Calculated properties

[HSE06+SOC] AlNb3(PO4)6 (space group R3), holes (remark: The holes are so heavy that they may hop rather than move in bands, which the calculation assumes): thermoelectric power (TEP) at 900 K with doping of 1e+18 per cubic centimetre = 819 μV K⁻¹, thermoelectric power (TEP) at 900 K with doping of 1e+19 per cubic centimetre = 621 μV K⁻¹, thermoelectric power (TEP) at 900 K with doping of 1e+20 per cubic centimetre = 422 μV K⁻¹, thermoelectric power (TEP) at 900 K with doping of 1e+21 per cubic centimetre = 222 μV K⁻¹